First-principles data

hybrid DFT (HSE06) gives ZrV₅Cr₂ (space group I4/mmm, No. 139) a cell volume V (16 atoms) of 216.2 Å³.
DFT (r2SCAN) gives AcCrPoO6 (space group P-31c) a unit-cell volume (18 atoms) of 265.1 Å³ and a volume per atom of 14.73 Å³.
DFT (r2SCAN) gives GaAl4As4Sb (space group Imm2) a unit cell volume of 480.8 Å³, a number of formula units Z of 2 and a volume per atom of 24.04 Å³.
r2SCAN+rVV10 gives C₈H₂₆O₄Pt₂ (space group P1̄, No. 2) a volume of the unit cell of 647.2 Å³, a number of atoms in the cell of 80 and a volume per atom of 8.090 Å³.
PET-MAD-S 1.6 (machine-learned potential) predicts that rock-salt WC has a unit cell volume of 82.74 Å³, a number of formula units Z of 4 and a volume per atom of 10.34 Å³.
r2SCAN50 gives cubic CaZrO3 (space group Pm-3m) a cell volume V of 67.57 Å³ and a number of atoms in the cell of 5.
mBEEF gives marcasite-type NiSb₂ a conventional cell volume (Z = 2) of 122.6 Å³ and a volume per atom of 20.44 Å³.
RPBE gives NaSH (space group Pbcm, No. 57) a unit-cell volume of 226.0 Å³, a number of atoms in the cell of 12 and a volume per atom of 18.83 Å³.
revPBE predicts that rock-salt HfN (space group Fm3̄m, No. 225) has a unit cell volume of 94.37 Å³ and a number of atoms in the cell of 8.
r2SCAN+rVV10 predicts that Ti₅Sn₂C₃ (space group R3̄m, No. 166) has a cell volume V (hexagonal axes) of 414.0 Å³ and a number of formula units Z of 3.
r2SCAN+rVV10 gives MgZnGe₂As₄ (space group I4̄, No. 82) a unit-cell volume of 373.6 Å³ and a number of formula units Z of 2.
DFT-PBEsol gives SrScAs (space group P4/nmm, No. 129) a unit cell volume (Z = 2) of 167.8 Å³.
PET-OMat-S (machine-learned potential) gives Hg₄MnSe₂Te₃ (space group Imm2, No. 44) (remark: not the ground state) a volume of the conventional unit cell (20 atoms) of 665.8 Å³.
MACE-MPA-0 (machine-learned potential) gives PdSn₄ (space group Ccce, No. 68) a unit cell volume (Z = 4) of 492.5 Å³ and a volume per atom of 24.62 Å³.
WC gives La₄Pb₃ (space group I4̄3d, No. 220) a unit cell volume of 940.8 Å³, a number of atoms in the cell of 28 and a volume per atom of 33.60 Å³.
r2SCAN+SOC gives Au4Al (space group Cmmm) a cell volume V (Z = 2) of 179.2 Å³.
PET-OMAD-S+D3(BJ) (machine-learned potential) gives YSc₅GaN₇ (space group Cm, No. 8) a volume of the conventional unit cell of 311.3 Å³, a number of atoms in the cell of 28 and a volume per atom of 11.12 Å³.
PET-OMat-S (machine-learned potential) predicts that WAu2 (space group Immm) has a unit-cell volume (Z = 2) of 101.3 Å³ and a volume per atom of 16.89 Å³.
SevenNet-0 (machine-learned potential) gives Zr₃In₂Al (space group P4/mmm, No. 123) a cell volume (6 atoms) of 128.3 Å³.
DFT-PBEsol gives In (space group Pm3̄m, No. 221) a unit cell volume (1 atom) of 27.33 Å³.
DFT-PBEsol predicts that K₂NiO₂ (space group I4/mmm, No. 139) has a cell volume of 194.0 Å³, a number of formula units Z of 2 and a volume per atom of 19.40 Å³.
PET-OMAD-S (machine-learned potential) predicts that RbBiTe₂ (space group R3̄m, No. 166) has a unit cell volume (hexagonal axes) of 454.6 Å³ and a number of formula units Z of 3.
r2SCAN+rVV10 predicts that RbCu2IBr2 (space group Cmcm) has a unit cell volume (Z = 4) of 691.7 Å³.
MACE-MPA-0 (machine-learned potential) gives HgV2S4 (space group Fd-3m) a conventional cell volume of 1130 Å³ and a number of atoms in the cell of 56.